Simulation summary

- InAsO4·H2O (#2): r²SCAN shifted to the HSE06 gap direct absorption edge (α = 1 μm⁻¹) 4.99 eV, computed offset of the absorption onset above the band gap 0.63 eV, direct absorption edge (α = 10 μm⁻¹) 5.83 eV, absorption coefficient at 589 nm from direct transitions 0.00 per μm, ideal PCE at 0.5 μm absorber thickness (direct transitions only) 0.0 %
- Ba2 Np1 O10 P2 (#12): r²SCAN shifted to the HSE06 gap direct absorption edge (α = 1 μm⁻¹) 4.51 eV, computed offset of the absorption onset above the band gap 0.81 eV, direct absorption edge (α = 10 μm⁻¹) 4.77 eV, absorption coefficient at 589 nm from direct transitions 0.00 per μm, ideal PCE at 0.5 μm absorber thickness (direct transitions only) 0.0 %